First-principles data

Q: What does r2SCAN give for HfTa4C5 [I4/m]?
A: The unit cell volume is 226.6 Å³, the number of formula units Z is 2 and the volume per atom is 11.33 Å³.

Q: What does LDA give for AgCu [P4/mmm]?
A: The unit cell volume is 27.15 Å³, the number of atoms in the cell is 2 and the volume per atom is 13.58 Å³.

Task: estimate the PBEsol result for CoPtGeSi [P21].
Answer: unit cell volume (8 atoms) 109.3 Å³

Task: estimate the SevenNet-0+D3(BJ) (machine-learned potential) result for YGa3N4 [Pm-3m].
Answer: unit cell volume 89.44 Å³, number of atoms in the cell 8 and volume per atom 11.18 Å³

Q: What does r²SCAN+rVV10 give for gold(II) sulfate [Pbca]?
A: The unit cell volume (Z = 8) is 691.7 Å³.

Task: estimate the r2SCAN result for BaAuZn [Cmcm].
Answer: unit cell volume (Z = 4) 335.2 Å³

Q: What does r²SCAN+rVV10 give for Rb3KW2S8 [P-3m1]?
A: The unit cell volume is 443.4 Å³, the number of formula units Z is 1 and the volume per atom is 31.67 Å³.

Task: estimate the r2SCAN result for Sr2HfRuO6 [C2/m].
Answer: unit cell volume 258.1 Å³, number of formula units Z 2 and volume per atom 12.90 Å³

Task: estimate the PET-OMat-S+D3(BJ) (machine-learned potential) result for WMo2S3Te3 [Cm].
Answer: unit cell volume 367.7 Å³ and number of atoms in the cell 18

Task: estimate the PBE+D3(BJ) result for Ge2S3Se [P3m1].
Answer: unit cell volume 119.3 Å³ and number of formula units Z 1

Task: estimate the PET-OMATPES (a learned potential that was trained on r²SCAN), at its own relaxed structure and not DFT's result for wurtzite cadmium monosulfide [P63mc].
Answer: unit cell volume (Z = 2) 102.1 Å³ and volume per atom 25.52 Å³

Task: estimate the r2SCAN result for Mn2ZnGa [I4/mmm].
Answer: unit cell volume (8 atoms) 112.4 Å³ and volume per atom 14.05 Å³